{"compound": "BaCaAsH", "space_group": "P63mc", "method": "PBEsol", "elastic-constant Debye temperature TD [K]": 223.9}